First-principles data

When Hf₃Y₅N₈ (space group R3̄m, no. 166) (temperature: 1600) is calculated with PET-MAD, by classical dynamics, the mean CLTE, 300 K to 1600 K (MD, universal potential) is 10.2 10⁻⁶/K.